DFT results

hafnium zirconate (HfZrO$_4$) (Pc), La-Mg pair (La$_{\mathrm{Zr}}$–Mg$_{\mathrm{Hf}}$), ordered alloy structure by DFT-HSE06 (remark: the host may rearrange around La_Zr–Mg_Hf(+2); another spin is within 0.1 eV) => net spin moment (charge +2) 1 μB
zinc-blende InP (F-43m), Cd on In's site next to N on P's site by DFT-HSE06 => net spin moment (charge -1) 0 μB
rhombohedral lanthanum aluminum oxide (R-3c), lanthanum–oxygen divacancy (V$_{\mathrm{La}}$–V$_{\mathrm{O}}$) by DFT-HSE06 => net spin moment (charge +2) 3 μB, net spin moment (charge +1) 2 μB, net spin moment (charge 0) 1 μB, net spin moment (charge -1) 0 μB, net spin moment (charge -2) 1 μB, net spin moment (charge -3) 0 μB
sapphire (aluminium oxide), Ge-vacancy pair (Ge$_{\mathrm{Al}}$–V$_{\mathrm{O}}$) by DFT-HSE06 (remark: Ge_Al–v_O can rearrange into a lower defect) => net spin moment (charge +3) 0 μB, net spin moment (charge +1) 0 μB, net spin moment (charge 0) 1 μB, net spin moment (charge -1) 0 μB, net spin moment (charge -2) 1 μB
alpha-gallium(III) nitride, Mg-vacancy pair (Mg$_{\mathrm{Ga}}$–V$_{\mathrm{Ga}}$) by DFT-HSE06 (remark: Mg_Ga–v_Ga(-4) may not be converged; Mg_Ga–v_Ga can rearrange into a lower defect) => net spin moment (charge -4) 0 μB
diamond cubic Si (Fd-3m), In on Si's site next to P on Si's site by DFT-HSE06 => net spin moment (charge 0) 0 μB
α-quartz silicon dioxide, C-Ge pair (C$_{\mathrm{Si}}$–Ge$_{\mathrm{Si}}$) by DFT-HSE06 => net spin moment (charge 0) 0 μB
rutile germanium oxide (P4$_2$/mnm), vacancy-H pair (V$_{\mathrm{Ge}}$–H$_{\mathrm{i}}$) by DFT-HSE06 (remark: the host may rearrange around v_Ge–H_i(0); v_Ge–H_i can rearrange into a lower defect) => net spin moment (charge 0) 1 μB